Calculated properties

Mo5Si3(110) (I4/mcm)/Mo2B(211) (I4/mcm) interface | r2SCAN+rVV10 | work of separation 4.78 J/m2 | minimum distance across the interface d_min 2.16 Å | work function difference (Mo5Si3 minus Mo2B) -0.19 eV
P6/mmm TiB2(0001) on P63/mcm Hf5Ge3(0001) | r2SCAN+rVV10 | work of separation 5.41 J/m2 | minimum distance across the interface d_min 2.31 Å | work function difference (TiB2 minus Hf5Ge3) 3.04 eV